HSE06 gives Be on Ga's site next to interstitial Be in wurtzite GaN [P63mc] a total spin moment for q = +1 of 0 μ_B.

rVV10 predicts that a two-dimensional crystal of HgGaTeI [#156] (3 layers) has a cleaving energy of 0.38 J/m².

HSE06+D3 predicts that InAl4Bi2Sb3 [#119] has a formation energy per atom of -0.07 eV/atom.

r2SCAN+U predicts that Sr2CoTiO6 [#123] has a Re(ε) at 633 nm of 4.2 and an ε_2 at 633 nm of 8.1.

r2SCAN+rVV10 predicts that Cmcm ScSi(010) on Cmcm ScGe(010), fit 3 has a separation work of 2.61 J/m², a d_min (film–substrate) of 2.73 Å and a work function of ScSi minus that of ScGe of -0.160 eV.

r2SCAN+U+rVV10 shifted to the HSE06 gap predicts that CsMn4Cl9 [#88] has a long-wavelength refractive index of 1.79, an electronic contribution to the dielectric constant of 3.19, an index of refraction n for 589 nm light of 1.81, an optical anisotropy Δn in the long-wavelength limit of 0.001, an optical anisotropy Δn (589 nm) of 0.001 and an Abbe number V_d of 41.

r2SCAN predicts that BaAu4In2 [#139] has an electric field gradient V_zz at Ba of -1.98 ×10²¹ V/m², an EFG asymmetry parameter η at the Ba site of 0.00, a size of the Ba NMR quadrupolar coupling C_Q of 11.3 MHz, a highest Ba NQR frequency of 5.65 MHz, an electric field gradient V_zz at In of 0.77 ×10²¹ V/m² and an EFG asymmetry parameter η at the In site of 0.00.

HSE06 predicts that Y2NICl2 [#12] has a theoretical bandgap of 2.86 eV.

r2SCAN+rVV10 gives FrAgUSe3 [#63] a first-neighbor distance r(Ag–Se) of 2.59 Å, a first-neighbor distance r(U–Se) of 2.87 Å and a first-neighbor distance r(Fr–Se) of 3.68 Å.

r2SCAN gives IrSbS [#29] a shear modulus μ of 97.8 GPa, a modulus of elasticity of 242 GPa, a Poisson's ratio of 0.24, a density of 10.3 g/cc, a bulk modulus B of 153 GPa and an elastic anisotropy (universal index) of 0.21. When IrSbS (pyrite type, P213) is measured, the density is 10.45 g/cm³ (298 K, ordered, X-ray density).

r2SCAN+U gives Ba3PdV4(PO4)8 [#5] a V/N of 13.4 Å³/atom.

r2SCAN predicts that a randomly mixed alloy of BeTe0.108Se0.892 [#216] has a mixing enthalpy ΔH_mix of 14.7 meV atom⁻¹, a regular-solution coefficient of the mixing energy of 0.306 eV per shared site, a density of 4.36 g/cc and a relative excess volume V^E/V_Vegard of 0.1 %.

r2SCAN gives chalcopyrite cadmium tin phosphide a temperature coefficient of the conduction band edge at 300 K (fixed lattice) of -0.13 meV/K, a conduction band edge shift due to zero-point motion in a fixed cell of -21 meV and an electron–phonon renormalisation of the conduction band minimum at 300 K with fixed lattice parameters of -49 meV.

PET-OMat-S (machine-learned potential) predicts that CrCoPt6 [P4mm] (+2% biaxial strain in the (001) plane) has a V/N of 15.0 Å³/atom.

r2SCAN gives LiMgAlO3 [Imm2] a shear modulus μ of 135 GPa and a modulus of elasticity of 319 GPa.

PBEsol predicts that As substituting for Si in Ca3SiO [Pm-3m] (1 in 7) has a substitutional energy of -1.03 eV.

r2SCAN+rVV10 gives Mg2Si(110) deposited on Sr2Nb2O7(010) a separation work of 0.71 J/m² and a d_min (film–substrate) of 1.76 Å.

r2SCAN+rVV10 predicts that amorphous Ge20In8Se72 (remark: a learned potential made the glass) has a high-frequency relative permittivity (ε_∞) of 6.65 and an ε_s of 10.7.

HSE06 gives Sb4Ta2O11 [#2] (+3% biaxial strain in the (001) plane, other dimensions held) a theoretical bandgap of 3.87 eV.

rMS-RPBEl predicts that LaAgAl4Ge2 [R-3m] has a N(E) within ~0.4 eV of E_F of 0.246 states/eV per atom.

rVV10 gives Zr2SSe2Te [P3m1] (remark: without LO-TO splitting) a top zone-centre optical mode of 287 1/cm.

r2SCAN with HSE06 band edges gives S vacancy in AgAlS2 [P3m1] (site 1c at 2/3 1/3 0.26) (remark: further charges may be stable; The perfect crystal gains by a distortion that a defect or a carrier set off in another calculation, so it is probably unstable at 0 K, and these numbers are for the undistorted form) a (0/2+) transition level above the valence band of 1.73 eV and a (0/2+) transition level below the conduction band of 1.11 eV.

r2SCAN+rVV10 gives Tl2ReBr6 [#2] a magnetization M of 0.00 Bohr magnetons per atom.

r2SCAN+rVV10 predicts that the (0001) surface of SbSiSe3 [P-31m] has a surface ionization potential of 5.39 eV.